First-principles data

With r2SCANh, we obtain for Be₃ZnSe₄ (space group P4̄3m) a unit-cell volume of 147.8 Å³, a number of formula units Z of 1 and a volume per atom of 18.48 Å³.
With PBEsol, we obtain for TiCoK₂O₄ (space group Pmm2) a volume of the unit cell of 94.89 Å³ and a number of formula units Z of 1.
Calculations on Ca₆AsP₂I₃ (space group C2/m) with PBEsol yield a volume of the unit cell (Z = 2) of 697.2 Å³ and a volume per atom of 29.05 Å³.
With rev-vdW-DF2, we obtain for Sn2ZrS3Te3 (space group P3m1) a unit cell volume of 243.4 Å³, a number of atoms in the cell of 9 and a volume per atom of 27.05 Å³.
With r2SCAN, we obtain for InZr₂Y (space group Cmcm) a unit cell volume of 416.2 Å³, a number of formula units Z of 4 and a volume per atom of 26.01 Å³.
With PET-MAD-S 1.6 (machine-learned potential), we obtain for ZrBaP₂ (space group R3̄m) a unit-cell volume (hexagonal axes) of 300.2 Å³ and a number of formula units Z of 3.
Calculations on Mo₄Co₃AlNb₈ (space group Pm3̄m) with PBEsol yield a unit-cell volume of 247.1 Å³, a number of atoms in the cell of 16 and a volume per atom of 15.44 Å³.
Calculations on Ag₄BaSb₂ (space group P4₂/mnm) with r2SCAN+SOC yield a volume of the conventional unit cell of 339.7 Å³ and a number of formula units Z of 2.
With r2SCAN, we obtain for In₆Rh₄Y (space group I4̄2m) a unit cell volume (22 atoms) of 467.9 Å³.
With HSE06, we obtain for PbCu₂S₂Se (space group Imm2) a unit cell volume of 266.0 Å³ and a number of atoms in the cell of 12.
Calculations on CrMoW₂ (space group Fm3̄m) with PET-OMAD-S (machine-learned potential) yield a unit cell volume (16 atoms) of 232.7 Å³ and a volume per atom of 14.54 Å³.
Calculations on Ag₃Cu₃Ni₂ (space group P6̄m2) with PET-OMat-S (machine-learned potential) yield a cell volume V (8 atoms) of 117.7 Å³ and a volume per atom of 14.71 Å³.
Calculations on In4GeO8 (space group C2/m) with PBE yield a volume of the conventional unit cell of 365.8 Å³ and a number of atoms in the cell of 26.
With PBEsol, we obtain for Au₄W (space group R3̄m) a cell volume (hexagonal axes) of 249.7 Å³ and a number of atoms in the cell of 15.
Calculations on In₃Sc₂Y₃N₈ (space group Pm) with PBE yield a unit cell volume (Z = 1) of 262.9 Å³.
With PBEsol, we obtain for Ru₃WSi₂ (space group P4/mmm) a conventional cell volume of 77.88 Å³ and a number of atoms in the cell of 6.
With LDA, we obtain for GaAl₃InCuO₈ (space group R3m) a unit cell volume (hexagonal axes) of 415.9 Å³ and a number of atoms in the cell of 42.
Calculations on Ca3Ag3Al8 (space group Immm) with r2SCAN yield a unit-cell volume (Z = 2) of 564.5 Å³.
Calculations on AlAsSiSe (space group P3m1) with r2SCAN+D3(BJ) yield a volume of the unit cell of 95.40 Å³ and a number of atoms in the cell of 4.
With r2SCAN, we obtain for CePtAl4Ge2 (space group R-3m) a unit cell volume (hexagonal axes) of 485.3 Å³ and a number of formula units Z of 3.
Calculations on V3CrMn2 (space group P4/mmm) with r2SCAN yield a cell volume of 76.92 Å³ and a number of formula units Z of 1.
With r2SCAN, we obtain for La₃Cs₃Te₂S₄ (space group P1) a cell volume V (12 atoms) of 443.9 Å³.
Calculations on AlInSb₂ (space group R3m) with PBEsol yield a cell volume V (hexagonal axes, 12 atoms) of 382.5 Å³.
Calculations on IrTiSi₂ (space group P2₁/m) with PET-MAD-S 1.6 (machine-learned potential) yield a volume of the unit cell of 113.0 Å³ and a number of atoms in the cell of 8.